* Zr2Ti3Si4 (No. 14): linear response in r²SCAN electron-phonon coupling λ 0.263
* Ti3C2N (No. 71): linear response in r²SCAN electron-phonon coupling λ 0.38